First-principles data

crystal & space group & theory & result \\
\hline
HfIrPtAu & Pmmm & PET-OMat-S (machine-learned potential) & bulk modulus B 215 GPa \\
Cs2Ge2Se5 & I-42m & r2SCAN+rVV10 & E_ST (hole) 0.04 eV; self-trapped hole level depth 0.48 eV \\
NiPd5Zn4 & P4/mmm & r2SCAN with spin–orbit coupling & orbital contribution to the Ni magnetic moment with spins oriented along the c axis 0.097 Bohr magnetons; Ni orbital moment for magnetization along the a axis 0.081 Bohr magnetons \\
K2ZrAs2S6 & P-3 & hybrid DFT (HSE06) & calculated E_g 2.57 eV \\